First-principles data

Task: estimate the r2SCAN meta-GGA result for Rb2HgF6 (Fm-3m).
Answer: unit cell volume (36 atoms) 657.0 Å³

Task: estimate the PET-OMAD-S (machine-learned potential) result for Cu2ZrS3 (Cc).
Answer: volume of the conventional unit cell (24 atoms) 459.8 Å³

Q: What does r2SCAN meta-GGA give for Cr2Te4O11 (P21/c)?
A: The conventional cell volume is 513.4 Å³ and the number of formula units Z is 2.

Q: What does rVV10 give for ordered W0.5Mo0.5Te2 (Cm)?
A: The cell volume V (12 atoms) is 320.8 Å³.

Q: What does PET-OMat-S (machine-learned potential) give for RuCo4Si5 (Cmmm)?
A: The conventional cell volume (20 atoms) is 225.0 Å³.

Task: estimate the DFT (PBEsol) result for Ti3Tc2 (I4/mmm).
Answer: cell volume (10 atoms) 149.4 Å³

Task: estimate the DFT (PBEsol) result for Ta2O5 (Pmm2).
Answer: unit cell volume 172.9 Å³ and number of formula units Z 2

Task: estimate the MACE-MPA-0 (machine-learned potential) result for SiGe7 (Pmm2).
Answer: volume of the unit cell 183.2 Å³ and number of atoms in the cell 8

Task: estimate the rVV10 result for UCo6Ge6 (P6/mmm).
Answer: cell volume V 182.5 Å³ and number of atoms in the cell 13

Task: estimate the r2SCAN meta-GGA result for Ti4W4Co4NiPt3 (Immm).
Answer: volume of the unit cell (32 atoms) 440.6 Å³

Task: estimate the r2SCAN+rVV10 result for SnPbTe2 (P4/mmm).
Answer: volume of the conventional unit cell (Z = 1) 131.9 Å³ and volume per atom 32.98 Å³

Task: estimate the r2SCAN meta-GGA result for La4ThPo5 (I4/m).
Answer: volume of the unit cell (Z = 2) 721.8 Å³